Task: estimate the r²SCAN result for TiAg₃F₈ [C222, orthorhombic].
Answer: unit-cell volume (24 atoms) 412.8 Å³

Q: What does r²SCAN+U give for Mn₃Fe₂WP₆O₂₄ [P1, triclinic]?
A: The unit cell volume (36 atoms) is 450.7 Å³ and the volume per atom is 12.52 Å³.

Q: What does r²SCAN give for GaCuTeS [Cc, monoclinic]?
A: The cell volume V is 361.8 Å³ and the number of formula units Z is 4.

Task: estimate the r²SCAN+rVV10 result for U₂N₃I₃ [Pm, monoclinic].
Answer: volume of the unit cell 183.3 Å³ and number of atoms in the cell 8

Q: What does WC give for ZnCoRhTa [F4̄3m, cubic]?
A: The unit cell volume is 218.2 Å³, the number of formula units Z is 4 and the volume per atom is 13.64 Å³.

Task: estimate the PBE result for Li₂KBP₂ [I4/mmm, tetragonal].
Answer: unit cell volume 248.0 Å³ and number of atoms in the cell 12

Q: What does rev-vdW-DF2 give for TeP₂O₆ClF [P3, trigonal]?
A: The conventional cell volume is 179.8 Å³ and the number of atoms in the cell is 11.

Task: estimate the r²SCAN+rVV10 result for RbKAl2Cl8 [R-3].
Answer: conventional cell volume (hexagonal axes) 1033 Å³, number of formula units Z 3 and volume per atom 28.70 Å³